Simulation summary

V2Sr2BaO8 in R3m; PBEsol; unit cell volume (hexagonal axes, Z = 3): 564.1 Å³
Sn4CdS5 in R-3m; PBEsol; unit-cell volume (hexagonal axes, Z = 3): 687.8 Å³
SrGe2P2 in R-3m; BEEF-vdW; volume of the conventional unit cell (hexagonal axes): 351.4 Å³; number of atoms in the cell: 15; volume per atom: 23.43 Å³
NiAs-type CuSn; vdW-DF-cx; unit cell volume: 75.40 Å³; number of formula units Z: 2
Re5TiO18 in P-3m1; r²SCAN; unit-cell volume (Z = 1): 317.5 Å³
Al5NAs4 in Imm2; GFN1-xTB (tight binding); unit-cell volume: 383.7 Å³; number of atoms in the cell: 20
Sc2GeSiO7 in Cm; PBE; conventional cell volume: 270.4 Å³; number of atoms in the cell: 22
Pb3RbO6 in C2/m; r²SCAN; volume of the unit cell (Z = 2): 417.6 Å³
Zr3SnO8 in C2/m; PBEsol; volume of the conventional unit cell: 303.2 Å³; number of atoms in the cell: 24; volume per atom: 12.63 Å³
CdCuSm in P-62m; r²SCAN; unit cell volume: 193.3 Å³; number of formula units Z: 3; volume per atom: 21.48 Å³
Hf3TiSe8 in C2/m; r²SCAN; unit cell volume: 586.3 Å³; number of formula units Z: 2
Co2SiO4 in Fd-3m; HSE06; volume of the conventional unit cell (56 atoms): 538.7 Å³; volume per atom: 9.620 Å³
Pb2GaTaO6 in R3; PBE; cell volume (hexagonal axes): 390.3 Å³; number of atoms in the cell: 30
Hf4RhAu in P4/mmm; PET-MAD-S 1.6 (machine-learned potential); unit cell volume (Z = 1): 117.1 Å³; volume per atom: 19.52 Å³
W3NbSe7Te in P3m1; rev-vdW-DF2; cell volume V (Z = 1): 257.1 Å³
Ge2CO6 in C2; PBEsol; conventional cell volume (18 atoms): 200.5 Å³